Mg2GaN (space group R-3m) by r2SCAN → cell volume (hexagonal axes, Z = 3) 186.0 Å³, volume per atom 15.50 Å³
Mg$_2$CdSe$_3$ (space group #9) by r²SCANh → cell volume (Z = 4) 647.3 Å³
Ru2CuAl3 (space group P3m1) by r²SCAN+D3(BJ)-ATM+SOC → conventional cell volume 82.90 Å³, number of formula units Z 1
ZrTaN$_3$ (space group #73) by r2SCAN → unit cell volume 984.8 Å³, number of formula units Z 16, volume per atom 12.31 Å³
AuSn$_4$P$_2$ (space group #12) by r2SCAN → conventional cell volume (Z = 2) 349.2 Å³, volume per atom 24.94 Å³
Ge$_3$As$_2$P (space group #12) by r²SCAN+D3(BJ) → cell volume 541.6 Å³, number of formula units Z 4
AgMnSe2 (space group P-3m1) by CHGNet 0.3.0 (machine-learned potential) → unit cell volume (Z = 1) 83.37 Å³, volume per atom 20.84 Å³
GaGeSb (space group R-3m) by r²SCAN+SOC → cell volume (hexagonal axes, 18 atoms) 484.7 Å³
HfNi6Si6 (space group P6/mmm) by PBE → volume of the conventional unit cell 160.0 Å³, number of formula units Z 1, volume per atom 12.31 Å³
Ni$_4$Al$_3$Sn (space group #229) by r2SCAN → conventional cell volume (Z = 2) 202.9 Å³
MnNi$_5$Ga$_4$ (space group #123) by BEEF-vdW → cell volume V (Z = 1) 125.7 Å³
La3ZnIn2 (space group P4/mmm) by PBEsol → cell volume (Z = 1) 167.8 Å³
Ca$_2$ZnNSb (space group #123) by r2SCAN → unit-cell volume 100.2 Å³, number of atoms in the cell 5
In$_5$N$_2$P$_2$As (space group #160) by r²SCAN+SOC → conventional cell volume (hexagonal axes, Z = 3) 655.6 Å³
Lu2SiSe (space group R-3m) by AM05 → volume of the conventional unit cell (hexagonal axes, Z = 3) 265.8 Å³
Ac4Sn3 (space group I-43d) by r²SCAN+rVV10 → cell volume V (Z = 4) 1053 Å³
IrGe4 (space group P3121) by PET-OMat-S (machine-learned potential) → volume of the unit cell (15 atoms) 270.0 Å³, volume per atom 18.00 Å³
LaBiFe$_2$O$_6$ (space group #155) by PBEsol (remark: doubtful) → volume of the unit cell (hexagonal axes, Z = 3) 334.9 Å³
Rb$_2$Mn$_2$HCl$_5$ (space group #123) by r²SCAN+U+rVV10 → unit cell volume 231.2 Å³, number of formula units Z 1
FeCo$_4$Ir$_7$ (space group #10) by r2SCAN → volume of the unit cell (12 atoms) 156.5 Å³
V$_3$AlC$_2$ (space group #194) by optB86b-vdW → unit-cell volume (12 atoms) 130.8 Å³
SrMoSiO$_6$ (space group #1) by r2SCAN → volume of the unit cell 1010 Å³, number of atoms in the cell 72
Cs$_8$Fe$_2$O$_3$Te$_4$ (space group #164) by r²SCAN+rVV10 → conventional cell volume 639.9 Å³, number of formula units Z 1
WV$_3$O$_8$ (space group #12) by r2SCAN → unit-cell volume (24 atoms) 249.1 Å³